{"compound": "Th(HSO4)2(SO4)", "space_group": "P-1", "method": "r2SCAN meta-GGA", "remark": "without LO-TO splitting", "highest phonon wavenumber at q = 0 (without LO–TO splitting) [cm-1]": 3550}
{"compound": "InAl2NAs2", "space_group": "Cm", "method": "PET-OMat-S (machine-learned potential)", "remark": "without LO-TO splitting", "highest phonon wavenumber at q = 0 (without LO–TO splitting) [cm-1]": 619}
{"compound": "HfWNbC3", "space_group": "P3m1", "method": "MACE-MPA-0 (machine-learned potential)", "remark": "without LO-TO splitting", "highest phonon wavenumber at q = 0 (without LO–TO splitting) [cm-1]": 607}
{"compound": "ZrNb2Mo", "space_group": "P4/mmm", "method": "DFT (PBEsol)", "remark": "without LO-TO splitting", "highest phonon wavenumber at q = 0 (without LO–TO splitting) [cm-1]": 237}
{"compound": "ScRhIr2", "space_group": "P4/mmm", "method": "HSE06 hybrid DFT", "remark": "without LO-TO splitting", "highest phonon wavenumber at q = 0 (without LO–TO splitting) [cm-1]": 254}
{"compound": "NaP3O4Br2", "space_group": "Amm2", "method": "DFT (PBEsol)", "remark": "without LO-TO splitting", "highest phonon wavenumber at q = 0 (without LO–TO splitting) [cm-1]": 658}
{"compound": "TiSnPtS6", "space_group": "R3", "system": "at p = 6 GPa", "method": "PET-MAD-S 1.6+D3(BJ) (machine-learned potential)", "remark": "without LO-TO splitting", "highest phonon wavenumber at q = 0 (without LO–TO splitting) [cm-1]": 366}
{"compound": "BaSe3", "space_group": "Cmcm", "method": "r2SCAN meta-GGA", "remark": "without LO-TO splitting", "highest phonon wavenumber at q = 0 (without LO–TO splitting) [cm-1]": 276}
{"compound": "Sr2Cu2MgO2Se2", "space_group": "I4/mmm", "method": "HSE06 hybrid DFT", "remark": "without LO-TO splitting", "highest phonon wavenumber at q = 0 (without LO–TO splitting) [cm-1]": 541}
{"compound": "AgHSe", "space_group": "Aem2", "system": "+1% biaxial strain in the (100) plane", "method": "HSE06+D3(BJ)", "remark": "doubtful: it relaxed to a cell whose proportions differ from the given one's by over 8%; without LO-TO splitting", "highest phonon wavenumber at q = 0 (without LO–TO splitting) [cm-1]": 2359}
{"compound": "Pb2NdAl3O8", "space_group": "Pn-3m", "method": "r2SCAN meta-GGA", "remark": "without LO-TO splitting", "highest phonon wavenumber at q = 0 (without LO–TO splitting) [cm-1]": 973}
{"compound": "cubic strontium difluoride", "method": "DFT (PBEsol)", "remark": "without LO-TO splitting", "highest phonon wavenumber at q = 0 (without LO–TO splitting) [cm-1]": 283, "experiment": "highest zone-centre phonon 383 cm⁻¹ (fluorite, 300 K)"}